{"formula": "BaIn2Se2S2", "sg": "Cccm", "case": "at 600 K", "xc": "r²SCAN+rVV10", "frequency below which heat is carried (50%) [cm-1]": 29, "frequency below which heat is carried (90%) [cm-1]": 87}
{"formula": "Ba₅PtSe₄", "sg": "I4/mmm", "case": "T/K = 600", "xc": "r²SCAN+rVV10", "frequency below which heat is carried (50%) [cm-1]": 48, "frequency below which heat is carried (90%) [cm-1]": 97}
{"formula": "γ-GaSe", "sg": "R3m", "case": "at 600 K", "xc": "r²SCAN+rVV10", "frequency below which heat is carried (50%) [cm-1]": 53, "frequency below which heat is carried (90%) [cm-1]": 104}
{"formula": "FeAs₂O₆", "sg": "C2/m", "case": "T/K = 300", "xc": "r²SCAN+U", "frequency below which heat is carried (50%) [cm-1]": 101, "frequency below which heat is carried (90%) [cm-1]": 288}
{"formula": "Mg₂GaPN₄", "sg": "Pmn2₁", "case": "T/K = 600", "xc": "r2SCAN", "frequency below which heat is carried (50%) [cm-1]": 91, "frequency below which heat is carried (90%) [cm-1]": 243}
{"formula": "beta-CdP₂", "case": "T/K = 600", "xc": "r2SCAN", "frequency below which heat is carried (50%) [cm-1]": 32, "frequency below which heat is carried (90%) [cm-1]": 59}
{"formula": "CoPtRuO6", "sg": "P-31c", "case": "at 300 K", "xc": "r²SCAN+U", "frequency below which heat is carried (50%) [cm-1]": 74, "frequency below which heat is carried (90%) [cm-1]": 178}
{"formula": "ordered In₀.₁₂₅Ga₀.₈₇₅N", "sg": "Cm", "case": "T/K = 300", "xc": "r2SCAN", "frequency below which heat is carried (50%) [cm-1]": 80, "frequency below which heat is carried (90%) [cm-1]": 202}